Computed values

Compound; Space group; Method; Result
Ca₃Pt₅Ga₆ intermetallic; Pmmn; DFT (r2SCAN); "Ca 3d partial density of states at the Fermi level per eV per Ca atom 0.35; Pt 5d partial density of states at the Fermi level per eV per Pt atom 0.28; Ga 4s partial density of states at the Fermi level per eV per Ga atom 0.078; Ga 4p partial density of states at the Fermi level per eV per Ga atom 0.50"
PdBiSb (palladium bismuth antimonide); P4/nmm; r²SCAN+rVV10; "Pd 4d partial density of states at the Fermi level per eV per Pd atom 0.17; Bi 6s partial density of states at the Fermi level per eV per Bi atom 0.040; Bi 6p partial density of states at the Fermi level per eV per Bi atom 0.29; Sb 5s partial density of states at the Fermi level per eV per Sb atom 0.086; Sb 5p partial density of states at the Fermi level per eV per Sb atom 0.24"
Ca₂Pt₂Zn intermetallic; C2/c; DFT (r2SCAN); "Ca 3d partial density of states at the Fermi level per eV per Ca atom 0.24; Pt 5d partial density of states at the Fermi level per eV per Pt atom 0.14; Zn 3d partial density of states at the Fermi level per eV per Zn atom 0.009"
Hf₆CN₅; C2/m; DFT (r2SCAN); "Hf 5d partial density of states at the Fermi level per eV per Hf atom 0.39; C 2p partial density of states at the Fermi level per eV per C atom 0.072; N 2p partial density of states at the Fermi level per eV per N atom 0.088"
cuprostibite (Cu₂Sb); -; DFT (r2SCAN); "Cu 3d partial density of states at the Fermi level per eV per Cu atom 0.097; Sb 5s partial density of states at the Fermi level per eV per Sb atom 0.029; Sb 5p partial density of states at the Fermi level per eV per Sb atom 0.47"
Sc₄CP; C2/c; DFT (r2SCAN); "Sc 3d partial density of states at the Fermi level per eV per Sc atom 0.74; C 2p partial density of states at the Fermi level per eV per C atom 0.062; P 3p partial density of states at the Fermi level per eV per P atom 0.037"
Cu2NiS4; Imma; DFT (r2SCAN); "Cu 3d partial density of states at the Fermi level per eV per Cu atom 0.46; Ni 3d partial density of states at the Fermi level per eV per Ni atom 0.53; S 3p partial density of states at the Fermi level per eV per S atom 0.64"
ZrTa₂Sn intermetallic; Cmcm; DFT (r2SCAN); "Zr 4d partial density of states at the Fermi level per eV per Zr atom 0.72; Ta 5d partial density of states at the Fermi level per eV per Ta atom 0.69; Sn 5s partial density of states at the Fermi level per eV per Sn atom 0.006; Sn 5p partial density of states at the Fermi level per eV per Sn atom 0.10"
Ti₄V₂Ga₃C₃ (titanium vanadium gallium carbide); C2/c; DFT (r2SCAN); "Ti 3d partial density of states at the Fermi level per eV per Ti atom 0.66; V 3d partial density of states at the Fermi level per eV per V atom 1.02; Ga 4s partial density of states at the Fermi level per eV per Ga atom 0.013; Ga 4p partial density of states at the Fermi level per eV per Ga atom 0.11; C 2p partial density of states at the Fermi level per eV per C atom 0.027"
Pd5Cu2Zn2; Cm; DFT (r2SCAN); "Pd 4d partial density of states at the Fermi level per eV per Pd atom 0.28; Cu 3d partial density of states at the Fermi level per eV per Cu atom 0.10; Zn 3d partial density of states at the Fermi level per eV per Zn atom 0.005"
Fe₂RhGa intermetallic; F4̄3m; DFT (r2SCAN); "Fe 3d partial density of states at the Fermi level per eV per Fe atom 0.92; Rh 4d partial density of states at the Fermi level per eV per Rh atom 0.66; Ga 4s partial density of states at the Fermi level per eV per Ga atom 0.026; Ga 4p partial density of states at the Fermi level per eV per Ga atom 0.26"
NaAg₂PtCl₈ (sodium silver platinum chloride); P2/m; r²SCAN+rVV10; "Ag 4d partial density of states at the Fermi level per eV per Ag atom 0.40; Pt 5d partial density of states at the Fermi level per eV per Pt atom 0.035; Cl 3p partial density of states at the Fermi level per eV per Cl atom 0.16"
Ag₃In₂Ga intermetallic; Cmcm; DFT (r2SCAN); "Ag 4d partial density of states at the Fermi level per eV per Ag atom 0.051; In 5s partial density of states at the Fermi level per eV per In atom 0.11; In 5p partial density of states at the Fermi level per eV per In atom 0.43; Ga 4s partial density of states at the Fermi level per eV per Ga atom 0.11; Ga 4p partial density of states at the Fermi level per eV per Ga atom 0.47"
LaCu₂ZnGa intermetallic; I4̄m2; DFT (r2SCAN); "La 5d partial density of states at the Fermi level per eV per La atom 1.38; La 4f partial density of states at the Fermi level per eV per La atom 0.12; Cu 3d partial density of states at the Fermi level per eV per Cu atom 0.13; Zn 3d partial density of states at the Fermi level per eV per Zn atom 0.015; Ga 4s partial density of states at the Fermi level per eV per Ga atom 0.043; Ga 4p partial density of states at the Fermi level per eV per Ga atom 0.98"
Nb₃WMo₄ intermetallic; P4/mmm; DFT (r2SCAN); "Nb 4d partial density of states at the Fermi level per eV per Nb atom 0.34; W 5d partial density of states at the Fermi level per eV per W atom 0.31; Mo 4d partial density of states at the Fermi level per eV per Mo atom 0.52"
Ca5Cu2Ag; I4/mcm; DFT (r2SCAN); "Ca 3d partial density of states at the Fermi level per eV per Ca atom 0.48; Cu 3d partial density of states at the Fermi level per eV per Cu atom 0.049; Ag 4d partial density of states at the Fermi level per eV per Ag atom 0.026"